Bi$_{3}$Ga$_{3}$InP (#38) / PET-MAD-S 1.6 (machine-learned potential) / volume of the conventional unit cell (Z = 2): 489.2 Å³
ScAg3Zn8 (P3m1) / PET-OMat-S (machine-learned potential) / volume of the conventional unit cell: 193.0 Å³ / number of atoms in the cell: 12
NbPtIn (P-62m) / PBEsol / volume of the conventional unit cell: 156.4 Å³ / number of atoms in the cell: 9
BCo$_{2}$Pd$_{6}$ (#225) / r²SCAN / volume of the conventional unit cell (36 atoms): 500.0 Å³ / volume per atom: 13.89 Å³
CaIn$_{5}$La$_{6}$ (#71) / r²SCAN / volume of the conventional unit cell: 766.6 Å³ / number of formula units Z: 2
Ag$_{6}$IrPdRu (#44) / PBEsol / volume of the conventional unit cell (18 atoms): 284.4 Å³
AuB$_{4}$Hf (#191) / WC / volume of the conventional unit cell (Z = 1): 61.50 Å³ / volume per atom: 10.25 Å³
B$_{2}$SeTeZr$_{4}$ (#187) / HISS / volume of the conventional unit cell: 145.3 Å³ / number of formula units Z: 1
AuCsS$_{3}$ (#15) / mBEEF / volume of the conventional unit cell (20 atoms): 678.8 Å³
Co$_{2}$Ni$_{6}$Si$_{2}$V (#71) / PBEsol / volume of the conventional unit cell (Z = 2): 239.4 Å³
TiAlN2 (P4/mmm) / PET-OMAD-S (machine-learned potential) / volume of the conventional unit cell: 35.94 Å³ / number of atoms in the cell: 4
Mg$_{3}$TeO$_{6}$ (magnesium orthotellurate) (#148) / r²SCAN / volume of the conventional unit cell (hexagonal axes, Z = 6): 661.2 Å³
TiCr3N4 (Pm-3m) / BEEF-vdW (remark: not the ground state) / volume of the conventional unit cell: 73.74 Å³ / number of formula units Z: 1
Ca2Pt2Zn (Immm) / r2SCAN+rVV10 / volume of the conventional unit cell (10 atoms): 205.8 Å³
CdTe (cadmium telluride) / PET-MAD-S 1.6 (machine-learned potential) / volume of the conventional unit cell (Z = 4): 281.6 Å³
NaSe$_{2}$Ti (#15) / PET-OMat-S (machine-learned potential) / volume of the conventional unit cell (16 atoms): 412.2 Å³
Na5Al3F14 (P4/mnc) / SCAN / volume of the conventional unit cell (44 atoms): 492.4 Å³
C$_{6}$H$_{16}$B$_{2}$Cl$_{4}$N$_{2}$ (#2) / HSE06+D3 / volume of the conventional unit cell (Z = 1): 299.2 Å³ / volume per atom: 9.973 Å³
BaBiCaF (#129) / WC / volume of the conventional unit cell (Z = 2): 236.5 Å³
IrO2 (Pa-3) / r²SCAN / volume of the conventional unit cell (Z = 4): 116.5 Å³ / volume per atom: 9.710 Å³
Sc4AgAuHgAl (C2/m) / r²SCAN / volume of the conventional unit cell (32 atoms): 644.4 Å³
CuSiSr$_{2}$ (#160) / r2SCAN+rVV10 / volume of the conventional unit cell (hexagonal axes, 12 atoms): 376.3 Å³
Be$_{12}$Sc (#139) / r²SCAN / volume of the conventional unit cell (Z = 2): 234.5 Å³
KRb2AsCl3F3 (Fmm2, No. 42) / r²SCAN / volume of the conventional unit cell (40 atoms): 1008 Å³
Sc4SbO4(AsO4)3 (P-4m2) / r²SCAN / volume of the conventional unit cell: 285.6 Å³ / number of formula units Z: 1
BaGaGeH (#156) / r²SCAN / volume of the conventional unit cell (4 atoms): 85.11 Å³
rhombohedral germanium selenide / LDA / volume of the conventional unit cell (hexagonal axes): 129.0 Å³ / number of formula units Z: 3
Ge$_{2}$HfSn (#160) / vdW-DF2 / volume of the conventional unit cell (hexagonal axes): 381.3 Å³ / number of atoms in the cell: 12
Mo$_{2}$NaO$_{4}$ (#141) / PBEsol / volume of the conventional unit cell: 322.1 Å³ / number of atoms in the cell: 28 / volume per atom: 11.50 Å³
STe$_{5}$Zr$_{3}$ (#156) / r2SCAN+rVV10 / volume of the conventional unit cell (Z = 1): 266.2 Å³
Br$_{2}$Cl$_{3}$RbTl$_{4}$ (#71) / HSEsol / volume of the conventional unit cell (20 atoms): 683.0 Å³
Mg6Zr2NbPb3 (C2/m) / MACE-MPA-0 (machine-learned potential) / volume of the conventional unit cell (24 atoms): 523.7 Å³